First-principles data

* LiCuNiF6 (P42nm): r2SCAN+U density 4.30 g/cm³
* InBPSb (No. 160), (0001) in-plane biaxial strain of +1.5%: vdW-DF-C09 hole mass (harmonic mean over directions) 0.133 m_e, energy relative to the unstrained cell 4.796 meV/atom, mean in-plane stress, positive in tension 2.250 GPa
* PrRuSi (No. 129): DFT-r2SCAN density 7.14 g/cm³, energy above competing phases -38 meV/atom, states at Fermi level 0.65 per eV per atom
* BaNbSbO6 (Pc): DFT-r2SCAN largest coupling of a longitudinal thickness vibration 23.8 %, largest longitudinal piezoelectric strain coefficient 23.8 pC/N, largest longitudinal piezoelectric stress coefficient 4.97 C/m², largest transverse coefficient e31,f of a clamped film 2.16 C/m², largest longitudinal piezoelectric voltage coefficient 79.2 mV m/N, largest harvesting figure e31,f²/ε 21.9 GPa